Calculations on Ba2ClCo2F7 in #11 with r2SCAN+U yield a unit cell volume of 381.4 Å³ and a number of formula units Z of 2. Calculations on LiNbO3-type zinc tin trioxide in #161 with r2SCAN+rVV10 yield a unit cell volume (hexagonal axes) of 334.5 Å³ and a number of formula units Z of 6. With r2SCAN meta-GGA, we obtain for Li3NaSe2 in #115 a cell volume V of 119.8 Å³ and a number of atoms in the cell of 6. Calculations on Ag2BeSnTe4 in #121 with r2SCAN meta-GGA yield a unit cell volume of 485.6 Å³, a number of formula units Z of 2 and a volume per atom of 30.35 Å³. Calculations on O6Os2Sr in #162 with rev-vdW-DF2 yield a unit-cell volume of 126.1 Å³, a number of formula units Z of 1 and a volume per atom of 14.01 Å³. Calculations on Al4As4InSb in #119 with r2SCAN meta-GGA yield a cell volume (20 atoms) of 503.4 Å³. Calculations on CaGaPtSn in #38 with r2SCAN meta-GGA yield a volume of the conventional unit cell (Z = 4) of 333.4 Å³. Calculations on Sc4Se3Sn in #65 with HSE06 hybrid DFT yield a cell volume V (16 atoms) of 343.8 Å³. With r2SCAN meta-GGA, we obtain for Au2Si2Sr in #139 a unit cell volume of 198.5 Å³, a number of atoms in the cell of 10 and a volume per atom of 19.85 Å³. With PET-OMAD-S (machine-learned potential), we obtain for Cl16Ga4Hg11P4 in #12 a unit cell volume of 2065 Å³ and a number of formula units Z of 2. Calculations on Rb2AgYF6 in Fm-3m with PET-MAD-S 1.6 (machine-learned potential) yield a cell volume V of 756.5 Å³ and a number of atoms in the cell of 40. With PBEsol+D3, we obtain for AuBa2P in #166 a unit cell volume (hexagonal axes, 12 atoms) of 411.1 Å³ and a volume per atom of 34.26 Å³. Calculations on ThCr2Si2-type Co2RbSe2 with DFT (PBEsol) (remark: doubtful: it relaxed to a cell whose proportions differ from the given one's by over 8%) yield a unit-cell volume of 198.0 Å³ and a number of atoms in the cell of 10. Calculations on C2NZr3 in #164 with DFT-LDA yield a volume of the unit cell (6 atoms) of 73.32 Å³. With DFT (PBE), we obtain for CuFeSe2 in P-42m a conventional cell volume (Z = 2) of 171.8 Å³. Calculations on Mg4Mo2N in #139 with DFT (PBEsol) yield a unit cell volume (Z = 2) of 241.4 Å³.